DFT results

HSE06+D3 predicts that ZnAlSbTe (R3m) has a magnetic moment of 0.00 μB per atom.
DFT-PBEsol gives orthorhombic titanium vanadium arsenide (TiV4As3) (Pnma) a magnetic moment of 0.00 μB per atom.
DFT-r2SCAN gives LaCo2GeSi (I4mm) a magnetic moment of 0.00 μB per atom.
r2SCAN+rVV10 predicts that trigonal barium uranium neptunium sulfide (BaUNpS6) (P-31c) has a magnetic moment of 0.00 μB per atom.
r2SCAN+U gives monoclinic potassium copper fluoride (KCu4F8) (C2/m) a magnetic moment of 0.23 μB per atom.
DFT-r2SCAN predicts that Si3O6Br (C2/m) has a magnetic moment of 0.00 μB per atom.
r2SCAN+U predicts that triclinic K2MoCl4F2 (P-1) has a magnetic moment of 0.00 μB per atom.
r2SCAN+rVV10 predicts that orthorhombic potassium iron selenide (K2FeSe2) (Ibam) has a magnetic moment of 0.00 μB per atom.
DFT-r2SCAN gives tetragonal intermetallic NiPd4Au3 (I4/mmm) a magnetic moment of 0.21 μB per atom.
DFT-HSE06 gives a (001) thin film of yttrium gold telluride (Y5AuTe4) (thickness ≈ 9 Å, indices referred to the ordered cell, Gd substituted for the outermost Y) a magnetic moment of 2.51 μB per atom.
HSE12s predicts that hexagonal lanthanum cerium copper silicide (LaCeCu2Si2) (P-6m2) has a magnetic moment of 0.17 μB per atom.
r2SCAN+U gives monoclinic Co8(IO3)(SO4)7F (Cm) a magnetic moment of 0.00 μB per atom.